Calculated properties

rhombohedral La₂FeAlO₆ (space group No. 148) | r²SCAN+U and HSE06 | strongest infrared line 309 cm-1 | strongest infrared line's intensity 3092 km/mol | total infrared intensity 10289 km/mol | highest polar longitudinal frequency 706 cm-1